First-principles data

## BaMgP2 in Cm
r2SCAN+rVV10 results
unit cell volume: 400.0 Å³
number of formula units Z: 4

## half-Heusler HfCoSb in F-43m
vdW-DF3-opt2 results
unit-cell volume (12 atoms): 218.8 Å³

## ZnCr2Se4 in Fd-3m
r2SCANh results
volume of the conventional unit cell: 1169 Å³
number of formula units Z: 8
volume per atom: 20.88 Å³

## SrCaCuAu in Amm2
r²SCAN results
unit cell volume: 213.4 Å³
number of formula units Z: 2

## MgLa2MnO6 in R-3
rVV10 results
volume of the unit cell (hexagonal axes, Z = 3): 360.1 Å³
volume per atom: 12.00 Å³

## MgLa2HfO6 in R-3
SevenNet-l3i5 (machine-learned potential) results
unit cell volume (hexagonal axes): 399.7 Å³
number of formula units Z: 3

## CoCuAs4 in P-1
GGA-PBE results
cell volume (6 atoms): 106.3 Å³
volume per atom: 17.72 Å³

## Pb4Sn2S3Se3 in Cm
r2SCANh+SOC results
volume of the conventional unit cell: 670.2 Å³
number of formula units Z: 2

## Cs2NaBiCl6 in Fm-3m
GGA-PBEsol results
unit cell volume (40 atoms): 1263 Å³

## NbWMo2Si2Ge6 in Imm2
LDA results
cell volume V: 346.8 Å³
number of atoms in the cell: 24

## cubic Cu2S
MS2 results
unit-cell volume (Z = 4): 168.2 Å³

## Zr3Nb2N5 in C2/m
r²SCAN results
unit cell volume (20 atoms): 231.0 Å³
volume per atom: 11.55 Å³

## MoRh2Co in I4/mmm
PET-OMat-S (machine-learned potential) results
cell volume V: 109.2 Å³
number of atoms in the cell: 8

## FeCo3Ni12 in Amm2
GGA-PBEsol results
unit cell volume (Z = 2): 334.5 Å³

## Na3AlF6 in P21/c
optB86b-vdW results
unit cell volume (20 atoms): 237.0 Å³

## ScHfNi4Si2 in Amm2
HSE results
unit cell volume (Z = 2): 215.1 Å³
volume per atom: 13.44 Å³